ScGaAlN3 (I4mm), +4.5% shear strain between [110] and [001]
functional: PBEsol
mean NN distance: 2.029 Å
minimum distance from Sc to its nearest neighbors: 2.157 Å
longest center-to-vertex distance in the Sc coordination polyhedron: 2.194 Å

t-zirconium oxide, (100) surface, 3.6 Å film
functional: HSE06
surface electron affinity (EA): 2.15 eV
measured: ZrO2 (phase not stated): surface electron affinity = 2.5 eV

vacancy-ordered double perovskite cesium hexabromopalladate
functional: r²SCAN
electric field gradient V_zz at the Br site: 56.70 10²¹ V/m²
asymmetry parameter of the electric field gradient at the bromine site: 0.00
⁷⁹Br NQR frequency: 211.6 MHz
C_Q(⁷⁹Br): 423.2 MHz

half-Heusler NbFeBi
functional: rSCAN
volume per atom: 18.4 A^3/atom

NaAlSiO4 (P1)
functional: r²SCAN+rVV10
calculated minimum direct band gap: 5.17 eV

B3As2Sb (I-4m2)
functional: PBEsol
volume per atom: 15.0 A^3/atom

Li2FeO3 (C2/m), +2% biaxial strain in the (001) plane, other dimensions held
functional: PET-OMat-S (machine-learned potential)
energy relative to the unstrained structure: 6.119 meV per atom
average in-plane stress (tensile positive): 5.201 GPa

fcc aluminium, at 6 GPa
functional: LDA
density of states N(E) averaged over approximately E_F ± 0.2 eV: 0.376 states/eV per atom
Fermi velocity averaged over the Fermi surface: 14.79 10⁵ m/s